- Co4InAlB4 [Cmmm]: DFT (r2SCAN) volume of the conventional unit cell 191.3 Å³, number of atoms in the cell 20
- ordered Ba0.5Sr0.5TiO3 [Fm-3m]: DFT (PBEsol) volume of the conventional unit cell (40 atoms) 494.8 Å³, volume per atom 12.37 Å³